First-principles data

According to optB88-vdW, Ca$_2$La$_2$Ru (P4/mmm) has a unit cell volume (Z = 1) of 175.6 Å³ and a volume per atom of 35.12 Å³.

According to revPBE+D3, half-Heusler MnPtSn (F-43m) has a unit cell volume (Z = 4) of 230.3 Å³.